compound; symmetry; functional; ΔE_f [eV per atom]
monoclinic PbCu2O2; C2/c; BLYP; -0.82